We ran r2SCAN on orthorhombic ScHfGa4 [Immm, No. 71] and found that its volume is 17.1 Å³/atom.

We ran r2SCAN+rVV10 on NiPtTe2 [R3m] and found that its mean Bader basin volume (Ni) is 12.1 Å³, its mean Bader basin volume (Pt) is 20.0 Å³ and its mean Bader basin volume (Te) is 26.7 Å³.

When triclinic C6H10Br2HgN2S4 [P-1, No. 2] (at 1.5 GPa) is calculated with r2SCAN, the calculated band gap is 3.16 eV.

When oxygen-site chlorine in monoclinic Bi2(SO4)(TeO3)2 [C2/c, No. 15] (site 8f at 0.2 0.27 0.62) is calculated with r2SCAN with HSE06 band edges (remark: further charges may be stable), the transition level above valence band (+1/0) is 3.06 eV, the transition level below conduction band (+1/0) is 1.88 eV, the transition level above valence band (0/-1) is 3.40 eV and the transition level below conduction band (0/-1) is 1.54 eV.

We ran r2SCAN on hexagonal InZr4N3 [P63/mmc, No. 194] and found that its volume is 14.7 Å³/atom.

When Ca3In3SnBi2 [P-62m] is calculated with r2SCAN+rVV10, the absorption of a small sphere in water (400 to 700 nm) is 14 μm²/μm³ and the absorption of a small sphere in water (700 to 1350 nm) is 6.8 μm²/μm³.

We ran r2SCAN+rVV10 shifted to the HSE06 gap on Cs2PrErSe4 [P2/m] (remark: 4f levels left out) and found that its calculated onset above band gap is 0.52 eV, its onset of direct absorption at 10 per μm is 3.26 eV, its direct absorption at 589 nm is 0.00 per μm and its efficiency of an ideal solar cell 0.5 μm thick by direct absorption is 4.2 %.

When scandium-site chromium in orthorhombic ScSbTe3 [Pnma, No. 62] (in the growth that favours it most) is calculated with r2SCAN+rVV10 with HSE06 band edges, the formation energy with Fermi level at valence band top (charge 0) is 0.15 eV and the formation energy with Fermi level at valence band top (charge -1) is 1.14 eV.

When Fm-3m TiC(100) on Fm-3m Li3Sb(110), fit 2 is calculated with r2SCAN+rVV10, the shortest distance across is 2.09 Å and the interface dipole is 1.08 eV.

When Pm-3m TiRe(100) on R-3 Y6WO12(01-12) is calculated with r2SCAN+rVV10 with HSE06 band edges (remark: this method failed a lab check: a barrier's change between two metals on one substrate), the electron barrier is 0.59 eV and the hole barrier is 3.82 eV.

When monoclinic BiMnFeAmO6 [P21, No. 4] is calculated with r2SCAN+U, the electron density of states mass is 1.2 m_e, the effective density of conduction states at 300 K is 3.4e+19 per cm³, the distance to the next conduction band of its spin is 0.86 eV, the distance to the conduction bottom of the other spin is 0.19 eV, the hole mass is 32 m_e and the hole density of states mass is 17 m_e.

We ran MS1 on chlorine-site iodine in a sheet of SbSeCl (1 in 12) (remark: doubtful) and found that its electron affinity is 4.41 eV.

When MgTiIrAl [F-43m] (at 600 K) is calculated with r2SCAN, the frequency below which heat is carried in 100 nm grains (50%) is 84 cm-1 and the frequency below which heat is carried in 100 nm grains (90%) is 258 cm-1.

When rhombohedral ZnGeN2 [R-3m, No. 166] is calculated with SevenNet-l3i5 (machine-learned potential), the elastic constant C44 is 5.76 GPa, the Poisson's ratio (Hill average) is 0.410, the longitudinal speed of sound in a polycrystal is 6.144 km/s, the transverse speed of sound in a polycrystal is 2.394 km/s and the elastic Debye temperature is 374.5 K.

We ran PET-OMat-S (machine-learned potential) on hexagonal SrCdSi [P63/mmc, No. 194] (on the lattice of SrZnSi) and found that its lowest optical phonon at the zone centre (negative if imaginary) is 75.28 cm⁻¹.

We ran r2SCAN+rVV10 on P-3m1 Ti2O(10-10) on P4/nmm PbBrF(001) and found that its shortest distance across is 2.56 Å and its interface dipole is -0.992 eV.